Rb2PdP2 in Cmcm by HSE => cell volume 587.2 Å³, number of formula units Z 4
Y2FeCo3 in R-3m, rhombohedral by r²SCAN => unit cell volume (hexagonal axes) 283.0 Å³, number of atoms in the cell 18, volume per atom 15.72 Å³
B9C2N9 in Pm, monoclinic by r²SCAN => conventional cell volume (Z = 3) 558.6 Å³, volume per atom 9.310 Å³
CaYRh2 in Cmmm, orthorhombic by r2SCAN+D3(BJ)-ATM => volume of the conventional unit cell 156.7 Å³, number of formula units Z 2, volume per atom 19.59 Å³
Pd3Pt2Au2 in P-1 by r²SCAN => cell volume (7 atoms) 110.1 Å³, volume per atom 15.73 Å³
InAl2P2Sb in I-4m2 by DFT-LDA => unit cell volume 289.6 Å³, number of formula units Z 2
Cu4CdZnO8 in I-4m2, tetragonal by r²SCAN => unit cell volume 329.0 Å³, number of formula units Z 2
Hg2SeTe in P3m1 by Stillinger-Weber (force field) => volume of the unit cell 123.4 Å³, number of atoms in the cell 4
CaGa2As2 in R-3m by GGA-PBE => cell volume (hexagonal axes, Z = 3) 356.0 Å³, volume per atom 23.73 Å³
KTlPdCl3Br in Pm by vdW-DF3-opt2 => unit cell volume (Z = 1) 208.7 Å³
La2TiO5 in Pnma by r²SCAN => volume of the unit cell (32 atoms) 495.7 Å³
BeV2O6 in Ama2, orthorhombic by r2SCAN+U => cell volume V 525.2 Å³, number of atoms in the cell 36, volume per atom 14.59 Å³
CaW2O6 in Pnma by HSE => volume of the unit cell (36 atoms) 460.8 Å³
CoTeO3 in R-3 by r2SCAN+U => unit cell volume (hexagonal axes, 30 atoms) 465.3 Å³, volume per atom 15.51 Å³
ZnBr3 in C2, monoclinic by WC => unit-cell volume (Z = 4) 523.9 Å³, volume per atom 32.74 Å³
h-MgO in P6_3/mmc, hexagonal by DFT-LDA => unit cell volume 42.81 Å³, number of formula units Z 2
MgCr6Al2GaAs3 in P-6m2, hexagonal by PET-OMAD-S (machine-learned potential) => volume of the unit cell 178.0 Å³, number of formula units Z 1
MgC2 in P4_2/mnm, tetragonal by r2SCAN+rVV10 => cell volume V 75.84 Å³, number of formula units Z 2
In4TaNb3O16 in C2, monoclinic by r²SCAN => conventional cell volume 584.0 Å³, number of formula units Z 2
ScPt2Si in Pnma, orthorhombic by r²SCAN => unit-cell volume 256.3 Å³, number of atoms in the cell 16
MnO2 in P4_2nm, tetragonal by r²SCAN => unit cell volume (6 atoms) 55.05 Å³, volume per atom 9.175 Å³
Cs3As in Fm-3m, cubic by DFT-LDA => cell volume V 612.9 Å³, number of formula units Z 4
PdAu7 in I4/mmm, tetragonal by r²SCAN => unit cell volume (Z = 2) 274.7 Å³
Pd4Ag5 in Immm, orthorhombic by r²SCAN => unit cell volume 290.1 Å³, number of formula units Z 2, volume per atom 16.12 Å³
Au2Pb in Fd-3m by GGA-PBE => conventional cell volume 533.1 Å³, number of atoms in the cell 24
Ga3AlN3Sb in P3m1, trigonal by PET-OMAD-S (machine-learned potential) => unit cell volume 117.1 Å³, number of atoms in the cell 8, volume per atom 14.63 Å³
Pr3Au5In in Amm2 by r²SCAN => unit cell volume (18 atoms) 427.5 Å³, volume per atom 23.75 Å³
Zr3AlO in Pm-3m, cubic by r²SCAN => unit cell volume 87.35 Å³, number of formula units Z 1, volume per atom 17.47 Å³
MnFe2Co4Ni5 in Pmmm by r2SCAN+rVV10 => conventional cell volume (Z = 1) 131.3 Å³
Rb2AlF6 in P-3m1, trigonal by HSE => volume of the unit cell (9 atoms) 146.1 Å³, volume per atom 16.23 Å³
CuAu in Pm-3m, cubic by PET-OMAD-S (machine-learned potential) => unit cell volume (2 atoms) 28.30 Å³, volume per atom 14.15 Å³
SrMoO3 in Imma, orthorhombic by PET-OMAD-S (machine-learned potential) => unit cell volume 247.1 Å³, number of formula units Z 4